First-principles data

compound	space group	theory	splitting of the top two valence bands [eV]
C<sub>8</sub>H<sub>9</sub>BrF<sub>3</sub>NO	P1, #1	r2SCAN+rVV10	0.03
RbScGeS<sub>4</sub>	P2<sub>1</sub>/m, #11	r2SCAN+rVV10	0.37
calcium magnesium metasilicate diopside	-	r2SCAN	0.06
KCuPdSe<sub>5</sub>	P2<sub>1</sub>/m, #11	r2SCAN	0.00
BaSrH<sub>2</sub>F<sub>6</sub>	C2/c, #15	r2SCAN	0.00
C10H14N2O6S2	P21/c	r2SCAN+rVV10	0.08
NaBrO3	P213	r2SCAN	0.00
C<sub>8</sub>H<sub>10</sub>FNO<sub>4</sub>	C2, #5	r2SCAN+rVV10	0.02
C<sub>13</sub>H<sub>14</sub>O<sub>2</sub>	P2<sub>1</sub>, #4	r2SCAN+rVV10	0.00
CNS<sub>2</sub>F<sub>5</sub>	P-1, #2	r2SCAN+rVV10	0.01
Li2ZnSiO4	Pmn21	r2SCAN	0.08
Ca4AsNSe	I4mm, No. 107	r2SCAN	0.00
TlCuThSe3	Cmcm	r2SCAN+rVV10	0.00
Cs<sub>10</sub>O<sub>3</sub>Br<sub>4</sub>	I4/mmm, #139	r2SCAN+rVV10	0.00
(NO)(BrOF<sub>4</sub>)	Pnma, #62	r2SCAN+rVV10	0.00
C9H10N4O2S	P-1	r2SCAN+rVV10	0.21
Rb2SrCd2O4	C2/m	r2SCAN	0.00
Rb<sub>3</sub>GeF<sub>7</sub>	P4/mbm, #127	r2SCAN	0.00
SrCa<sub>2</sub>Ti<sub>2</sub>O<sub>7</sub>	I4/mmm, #139	r2SCAN	0.03
Cu<sub>2</sub>HgS	I-42d, #122	r2SCAN	0.28
CsK<sub>2</sub>Cu<sub>3</sub>As<sub>2</sub>	R-3m, #166	r2SCAN+rVV10	0.00
LiIr(SO<sub>4</sub>)<sub>2</sub>	C2/m, #12	r2SCAN	0.19
Ba<sub>5</sub>(AsO<sub>4</sub>)<sub>2</sub>(SO<sub>4</sub>)S	Pm, #6	r2SCAN	0.41
Ga(NH3)3F3	P21/c	r2SCAN+rVV10	0.00
Sr<sub>2</sub>Ca(BO<sub>3</sub>)<sub>2</sub>	C2/m, #12	r2SCAN	0.07
BaMg<sub>2</sub>(BO<sub>3</sub>)<sub>2</sub>	P-1, #2	r2SCAN	0.07
AgAuSe	Cmcm, #63	r2SCAN	0.70
KNaOsO4	I-4	r2SCAN	1.91
ZnIr<sub>2</sub>Se<sub>4</sub>	Fd-3m, #227	r2SCAN	0.00
LaTeCl	Pnma	r2SCAN+rVV10	0.16
ZnSbAsO<sub>6</sub>	P-31c, #163	r2SCAN	0.00
Ba<sub>2</sub>InBiO	P2<sub>1</sub>/m, #11	r2SCAN+rVV10	0.78